{"compound": "Cs2Sn5Si3B16N16F24", "space_group": "P1, triclinic", "method": "HSE06 hybrid DFT", "cell volume V [Å³]": 1034, "number of atoms in the cell": 66}
{"compound": "Cu-Sn compound Cu19Sn16", "space_group": "P1, triclinic", "method": "r2SCAN+rVV10", "volume of the unit cell (Z = 1) [Å³]": 611.4}